PBEsol predicts that BaIn2TeSe3 in C2 has a unit cell volume (14 atoms) of 445.6 Å³ and a volume per atom of 31.82 Å³. PBEsol predicts that LaNi2Ge2 in I4/mmm has a unit cell volume (10 atoms) of 168.8 Å³. LDA predicts that Sn8S3Se3Te2 in Pm has a unit cell volume of 418.9 Å³ and a number of formula units Z of 1. rigid-ion Morse (force field) gives MgZnSn4O10 in Amm2 a unit cell volume (32 atoms) of 413.9 Å³ and a volume per atom of 12.93 Å³. r2SCAN gives BaPt4Sn4 in P42/n a unit cell volume (Z = 2) of 438.1 Å³. PET-OMAD-S+D3(BJ) (machine-learned potential) predicts that Ga4AlP5 in R3m has a unit cell volume (hexagonal axes) of 588.9 Å³ and a number of formula units Z of 3. r²SCAN+U gives ordered Hf0.5Ti0.5O2 in Cmmm a unit cell volume of 137.9 Å³, a number of atoms in the cell of 12 and a volume per atom of 11.49 Å³. r²SCAN+rVV10 gives La4SbSeS2 in P2/m a unit cell volume of 226.2 Å³ and a number of formula units Z of 1. PBEsol predicts that post-perovskite calcium iridate has a unit cell volume (20 atoms) of 224.1 Å³ and a volume per atom of 11.20 Å³. r2SCAN predicts that ScMg5Rh6 in Cmmm has a unit cell volume of 360.5 Å³, a number of atoms in the cell of 24 and a volume per atom of 15.02 Å³. r2SCAN predicts that Ti2CrIn in P4/mmm has a unit cell volume of 66.00 Å³ and a number of formula units Z of 1. r2SCAN gives double perovskite barium holmium tantalate a unit cell volume of 600.8 Å³ and a number of formula units Z of 4. r2SCAN gives FrRbHfF6 in Cm a unit cell volume of 408.2 Å³ and a number of atoms in the cell of 18. PET-OMat-S (machine-learned potential) predicts that LaRu3Si2 in P6/mmm (remark: doubtful: it relaxed to a cell whose proportions differ from the given one's by over 8%) has a unit cell volume of 101.5 Å³ and a number of formula units Z of 1. PET-OMAD-S (machine-learned potential) predicts that TiTaC2 in R-3m has a unit cell volume (hexagonal axes) of 125.0 Å³ and a number of formula units Z of 3. r2SCAN predicts that ScAlN2 in R-3m has a unit cell volume (hexagonal axes) of 118.2 Å³ and a number of formula units Z of 3. LAK predicts that LuPd2Sn in Fm-3m has a unit cell volume of 314.4 Å³ and a number of atoms in the cell of 16. r2SCAN gives Cs3CuF5 in C2/c a unit cell volume (Z = 4) of 850.7 Å³. r²SCAN+rVV10 gives AgMg2InSe4 in Cm a unit cell volume (16 atoms) of 427.5 Å³. r²SCAN+rVV10 predicts that Y2C2Se in C2/m has a unit cell volume (Z = 2) of 177.7 Å³. SevenNet-0 (machine-learned potential) predicts that GdY3Ga4O12 in Pm has a unit cell volume of 229.3 Å³, a number of formula units Z of 1 and a volume per atom of 11.47 Å³. r2SCAN predicts that Pd7GeAs2 in I4/mmm has a unit cell volume of 319.2 Å³ and a number of atoms in the cell of 20. HSE06 gives Ni4TiGe3 in Im-3m a unit cell volume (16 atoms) of 199.2 Å³. r2SCAN predicts that Ta5Ni13Pd2 in I4/m has a unit cell volume (Z = 2) of 498.4 Å³.